Computed values

* Zr₄ScS₈ (R3̄m, rhombohedral): r2SCAN width of hyperbolic range 0.31 eV, mean interband ε2 from 800 to 2500 nm 3.5
* yttrium oxytungstate (Y₂WO₆) (P2₁2₁2₁, orthorhombic), point defect Oᵢ: r2SCAN with HSE06 band edges transition level above valence band (+2/+1) 1.25 eV, transition level below conduction band (+2/+1) 3.74 eV, transition level above valence band (+1/0) 1.68 eV, transition level below conduction band (+1/0) 3.30 eV, transition level above valence band (0/-2) 2.61 eV, transition level below conduction band (0/-2) 2.37 eV
* ScO2 (I41/amd): PBEsol density of states within about 0.2 eV of the Fermi level 1.515 states/eV per atom, energy relative to the C2/m structure 477.4 meV/atom
* alpha-cristobalite silica: HSE06 calculated band gap 7.4 eV; vs lab value: SiO2 (phase not stated): band gap 9.0 eV (300 K)